## NiSi/Si (111) contact, with Pt segregation
r²SCAN results
interface energy: 0.65 J/m²

## MgSnAsP (Cc), negative charge carriers (e⁻)
r2SCAN with spin–orbit coupling results
highest power factor over relaxation time (with a coefficient of at least 100 microvolt per K, 300 K): 1.4 ×10¹⁰ W/(m K² s)

## Ba₂Ca₂BiAsO (I4mm), negative charge carriers (e⁻)
r2SCAN with spin–orbit coupling results
remark: The undoped crystal's own electrons and holes change the coefficient by 10 μV/K or more up to 10¹⁹ per cm³ at 600 K and up to 10¹⁹ at 900 K, and the second set's often at heavier doping and lower temperature too. Those values hang on the gap, and on giving electrons and holes the same relaxation time. r2SCAN usually makes a gap too narrow. HSE06 gives these bands a gap of 0.39 eV
Seebeck coefficient at 300 K (doping 1e+18 per cm³): -309 μV/K
Seebeck coefficient at 300 K (doping 1e+19 per cm³): -139 μV/K
Seebeck coefficient at 300 K (doping 1e+20 per cm³): -47 μV/K

## Ta₃Ni₄Si₄ (tantalum nickel silicide) (Immm)
r²SCAN results
unscreened plasma energy of free electrons: 3.22 eV
least unscreened plasma energy over polarisations: 2.74 eV
lowest plasmon: 20.96 eV
sunlight absorbed by an opaque piece: 49 %
daylight through a 10 nm film: 24 %
width of hyperbolic range: 0.00 eV

## CaAu2Al (R-3m), (11-20) surface, 6.7 Å film
r²SCAN results
mean distance to the nearest neighbour: 2.669 Å
distance between the film's outermost nuclei: 5.133 Å
shortest distance between two atoms: 2.548 Å

## YMgCu (C2/m)
r²SCAN results
remark: metallic, and in good metals electrons carry most of the heat
bulk over shear modulus: 2.95
longitudinal sound speed: 4.36 km/s
transverse sound speed: 2.11 km/s
mean sound speed: 2.37 km/s
Debye temperature: 253 K
minimum lattice thermal conductivity: 0.61 W/(m K)

## SrMgBe₂F₈ (strontium magnesium beryllium fluoride) (C2/m)
r²SCAN results
mean Bader basin volume (Sr): 17.4 Å³
mean Bader basin volume (Mg): 4.5 Å³
mean Bader basin volume (Be): 1.3 Å³
mean Bader basin volume (F): 15.3 Å³

## CoNiSi₄ (cobalt nickel silicide) (R3̄m)
r²SCAN results
mean Bader basin volume (Co): 13.2 Å³
mean Bader basin volume (Ni): 13.5 Å³
mean Bader basin volume (Si): 12.3 Å³

## Ba2DySbO6 (Fm-3m), holes
r2SCAN with spin–orbit coupling results
Seebeck coefficient at 300 K (doping 1e+18 per cm³): 750 μV/K
Seebeck coefficient at 300 K (doping 1e+19 per cm³): 552 μV/K
Seebeck coefficient at 300 K (doping 1e+20 per cm³): 355 μV/K
Seebeck coefficient at 300 K (doping 1e+21 per cm³): 167 μV/K

## Ti₅N₂ (titanium nitride) (C2/c)
r²SCAN results
calculated band gap: 0.0 eV

## cesium tetrafluoroaluminate (P4/mmm)
r²SCAN results
calculated band gap: 8.1 eV

## Eu3V2O7 (I4/mmm)
r²SCAN results
bulk modulus: 177 GPa

## Ba₂La₂ZnW₂O₁₂ (R3̄), temperature: 300 K
r²SCAN results
lattice thermal conductivity within one 100 nm grain (a): 2.1 W/(m K)
lattice thermal conductivity within one 100 nm grain (b): 2.1 W/(m K)
lattice thermal conductivity within one 100 nm grain (c): 1.4 W/(m K)

## FrCeAgTe₃ (francium cerium silver telluride) (P2₁/m)
r2SCAN+rVV10 results
energy of formation: -1.1 eV per atom

## B₂CO₅ (Cmc2₁)
HSE06 results
calculated band gap: 9.5 eV

## Sr5Ge3 on Ge(110)
r²SCAN results
interface energy: 0.28 J/m²

## intermetallic VCrIr₃Mn₃ (P6̄m2), uniaxial strain ∥ [112̄0]: +1%
HISS results
calculated band gap: 0.0 eV

## Ba₂CoRuO₆ (barium cobalt ruthenium oxide) (Cm)
r2SCAN+U results
electron mass (along a): 1.4 m_e
electron mass (along b): 2.5 m_e

## NaLiP₂O₆ (C2/c)
r²SCAN results
mean Bader charge (Na): 0.89 e
mean Bader charge (Li): 0.91 e
mean Bader charge (P): 3.87 e
mean Bader charge (O): -1.59 e

## WMoSe₄ (tungsten molybdenum selenide) (Cmm2)
r2SCAN and r2SCAN+rVV10 results
largest Pockels coefficient: 0.36 pm/V
largest n3r: 17.3 pm/V
largest n3r over the permittivity along the field: 1.16 pm/V

## C₅H₁₀N₂O₆ (P2₁), at a pressure of 6 GPa
rVV10 results
remark: doubtful: the cell isn't fully relaxed; without LO-TO splitting
top optical phonon: 3540 cm⁻¹

## Mg2MoIr5B2 (P4/mbm)
r²SCAN results
absorption of a small sphere in water (400 to 700 nm): 9.4 μm²/μm³
absorption of a small sphere in water (700 to 1350 nm): 4.2 μm²/μm³

## SrZrW₂N₆ (strontium zirconium tungsten nitride) (C2/c), (010) surface
r²SCAN results
surface energy: 1.2 J/m²

## intermetallic Mg₂CdSc₆In₃ (C2/m), ε_biax = +1.2% in the (100) plane
PBEsol results
lowest optical phonon at the zone centre (negative if imaginary): 49.04 cm⁻¹

## TlInAt2 (R-3m)
r2SCAN+rVV10 shifted to the HSE06 gap results
calculated onset above band gap: 0.08 eV
onset of direct absorption at 10 per μm: 2.41 eV
direct absorption at 589 nm: 4.5 per μm
efficiency of an ideal solar cell 0.5 μm thick by direct absorption: 28.4 %

## HfSiO4 (I41/amd)
r2SCAN with independent particles and HSE06's gap, where absorption reaches 1 per μm results
remark: by direct transitions alone, 0.37 eV above the indirect gap
photon energy at which absorption reaches 1 per μm: 7.61 eV

## Sc₂CO (R3̄m)
r²SCAN results
volume: 12 Å³ per atom

## MgPb₂SnTe₄ (magnesium lead tin telluride) (C2/m)
PET-OMat-S (machine-learned potential) results
lowest optical phonon at the zone centre (negative if imaginary): 35.82 cm⁻¹

## Zr3Cu4P2 (P-62m)
r²SCAN results
energy of formation: -0.7 eV per atom

## intermetallic MoNi₂ (Cmcm)
r²SCAN results
elastic constant (C11): 426 GPa
elastic constant (C12): 193 GPa
elastic constant (C13): 173 GPa
elastic constant (C22): 413 GPa
elastic constant (C23): 159 GPa
elastic constant (C33): 432 GPa

## BaGa2GeS6 (P1)
HSE06 results
energy of formation: -1.1 eV per atom

## intermetallic Au₄In₃Sn₃ (P3m1)
r²SCAN results
volume: 24 Å³ per atom